Computed values

formula; method; remark; result
Dy2O2Te(101)/WSe2(0001) stack, coincidence cell 2; r²SCAN+rVV10 with HSE06 band edges; 4f levels left out; "VBO (Dy2O2Te relative to WSe2) 1.16 eV; CBO (Dy2O2Te relative to WSe2) 1.41 eV"
Fm-3m LiI(110) on I-42m Cu2HgSiTe4(110), fit 3; r²SCAN+rVV10 with HSE06 band edges; -; "VBO (LiI relative to Cu2HgSiTe4) -1.28 eV; CBO (LiI relative to Cu2HgSiTe4) 2.99 eV"
Ba3As2O8(0001)/rhombohedral MoS2(0001) stack; r²SCAN+rVV10 with HSE06 band edges; -; "VBO (Ba3As2O8 relative to MoS2) -0.07 eV; CBO (Ba3As2O8 relative to MoS2) 4.79 eV"
Y2Ti2O7(100)/Ag2BaSnSe4(001) stack; r²SCAN+rVV10 with HSE06 band edges; -; "VBO (Y2Ti2O7 relative to Ag2BaSnSe4) -2.75 eV; CBO (Y2Ti2O7 relative to Ag2BaSnSe4) 0.878 eV"
CuInTe2(110)/ZnTe(110) stack; HSE06 hybrid DFT; -; VBO (CuInTe2 relative to ZnTe) 0.43 eV
SrF2(111)/HfS3(001) stack; r²SCAN+rVV10 with HSE06 band edges; -; "VBO (SrF2 relative to HfS3) -2.75 eV; CBO (SrF2 relative to HfS3) 4.38 eV"
AlGaN2(010) [wurtzite (10-10)]/Cu2CdSiS4(110) stack; r²SCAN+rVV10 with HSE06 band edges; -; "VBO (AlGaN2 relative to Cu2CdSiS4) -1.48 eV; CBO (AlGaN2 relative to Cu2CdSiS4) 0.551 eV"
Nd2S3(101)/BaSnO3(110) stack; r²SCAN+rVV10 with HSE06 band edges; 4f levels left out; "VBO (Nd2S3 relative to BaSnO3) 2.18 eV; CBO (Nd2S3 relative to BaSnO3) 1.03 eV"
InN(10-10)/trigonal La2O3(0001) stack; r²SCAN+rVV10 with HSE06 band edges; -; "VBO (InN relative to La2O3) 1.30 eV; CBO (InN relative to La2O3) -3.29 eV"
Sr3SiO5(101)/SrSe(100) stack; r²SCAN+rVV10 with HSE06 band edges; -; "VBO (Sr3SiO5 relative to SrSe) -1.26 eV; CBO (Sr3SiO5 relative to SrSe) 1.42 eV"
SrCl2(111)/MoSe2(0001) stack; r²SCAN+rVV10 with HSE06 band edges; -; "VBO (SrCl2 relative to MoSe2) -2.57 eV; CBO (SrCl2 relative to MoSe2) 2.68 eV"
CuGaS2(110)/Si(110) stack; r²SCAN+rVV10 with HSE06 band edges; not checked against measurements; VBO (CuGaS2 relative to Si) -0.70 eV
R3m BaTiO3(11-20) on I41/a BaMoO4(001); r²SCAN+rVV10 with HSE06 band edges; -; "VBO (BaTiO3 relative to BaMoO4) 1.01 eV; CBO (BaTiO3 relative to BaMoO4) -0.84 eV"
ZrCl2(0001)/Te2SO7(110) stack; r²SCAN+rVV10 with HSE06 band edges; -; "VBO (ZrCl2 relative to Te2SO7) 3.60 eV; CBO (ZrCl2 relative to Te2SO7) 0.14 eV"
Pnma GeSe(100) on R-3c Ga2O3(10-11); r²SCAN+rVV10 with HSE06 band edges; -; "VBO (GeSe relative to Ga2O3) 3.68 eV; CBO (GeSe relative to Ga2O3) 0.37 eV"
I-42d ZnSnAs2(110) on F-43m CdS(110); r²SCAN+rVV10 with dielectric-dependent hybrid r²SCAN band edges; not checked against measurements; "VBO (ZnSnAs2 relative to CdS) 1.70 eV; CBO (ZnSnAs2 relative to CdS) -0.28 eV"
InGaP2(001) [zincblende (100)]/MgS(100) stack; r²SCAN+rVV10 with HSE06 band edges; -; "VBO (InGaP2 relative to MgS) 1.73 eV; CBO (InGaP2 relative to MgS) -0.32 eV"
WO3(001)/Gd2Ti2O7(100) stack; r²SCAN+rVV10 with HSE06 band edges; 4f levels left out; "VBO (WO3 relative to Gd2Ti2O7) -1.26 eV; CBO (WO3 relative to Gd2Ti2O7) -4.08 eV"
MgF2(100)/LiNbO3(11-20) stack; r²SCAN+rVV10 with HSE06 band edges; -; "VBO (MgF2 relative to LiNbO3) -2.00 eV; CBO (MgF2 relative to LiNbO3) 2.59 eV"
Pm-3m SrTiO3(100) on P-4m2 CdZnTe2(001) [zincblende (100)], fit 2; r²SCAN+rVV10 with HSE06 band edges; -; "VBO (SrTiO3 relative to CdZnTe2) -1.81 eV; CBO (SrTiO3 relative to CdZnTe2) -0.00142 eV"
Ba4Sb2O(001)/Ta3N5(110) stack; r²SCAN+rVV10 with HSE06 band edges; -; "VBO (Ba4Sb2O relative to Ta3N5) 1.79 eV; CBO (Ba4Sb2O relative to Ta3N5) 0.510 eV"
K2SiF6(110)/SnO2(100) stack, coincidence cell 2; r²SCAN+rVV10 with HSE06 band edges; -; "VBO (K2SiF6 relative to SnO2) -2.34 eV; CBO (K2SiF6 relative to SnO2) 5.01 eV"
CdSnP2(101)/CdSnAs2(101) stack, coincidence cell 3; r²SCAN+rVV10 with dielectric-dependent hybrid r²SCAN band edges; not checked against measurements; "VBO (CdSnP2 relative to CdSnAs2) -0.44 eV; CBO (CdSnP2 relative to CdSnAs2) 0.66 eV"
ZnCN2(100)/RbSmO2(10-11) stack; r²SCAN+rVV10 with HSE06 band edges; 4f levels left out; "VBO (ZnCN2 relative to RbSmO2) 0.0621 eV; CBO (ZnCN2 relative to RbSmO2) 0.0974 eV"
Si2CN4(100)/BAs(110) stack; r²SCAN+rVV10 with HSE06 band edges; -; "VBO (Si2CN4 relative to BAs) -2.43 eV; CBO (Si2CN4 relative to BAs) 1.59 eV"
NaCl(100)/ThO2(111) stack, coincidence cell 2; r²SCAN+rVV10 with HSE06 band edges; -; "VBO (NaCl relative to ThO2) -0.700 eV; CBO (NaCl relative to ThO2) -0.0459 eV"
LaTaO4(100)/SiGe(110) stack; r²SCAN+rVV10 with HSE06 band edges; -; "VBO (LaTaO4 relative to SiGe) -3.85 eV; CBO (LaTaO4 relative to SiGe) 0.14 eV"
Ca3VN3(010)/Cr2O3(0001) stack; r²SCAN+rVV10 with HSE06 band edges; -; "VBO (Ca3VN3 relative to Cr2O3) 1.91 eV; CBO (Ca3VN3 relative to Cr2O3) -0.72 eV"
P63mc BeO(11-20) on P-3m1 SrMg2Sb2(10-11); r²SCAN+rVV10 with HSE06 band edges; -; "VBO (BeO relative to SrMg2Sb2) -5.20 eV; CBO (BeO relative to SrMg2Sb2) 3.10 eV"
CoF2(110)/InGaO3(10-12) stack; r²SCAN+rVV10 with HSE06 band edges; -; "VBO (CoF2 relative to InGaO3) 1.25 eV; CBO (CoF2 relative to InGaO3) 2.92 eV"
I222 Ag2BaSnS4(001) on Fm-3m Cs2TeCl6(110); r²SCAN+rVV10 with HSE06 band edges; -; "VBO (Ag2BaSnS4 relative to Cs2TeCl6) 2.71 eV; CBO (Ag2BaSnS4 relative to Cs2TeCl6) 0.84 eV"
R-3m Bi2Te2Se(0001) on R3m InGaZnO4(11-20); r²SCAN+rVV10 with HSE06 band edges; -; "VBO (Bi2Te2Se relative to InGaZnO4) 1.12 eV; CBO (Bi2Te2Se relative to InGaZnO4) -1.57 eV"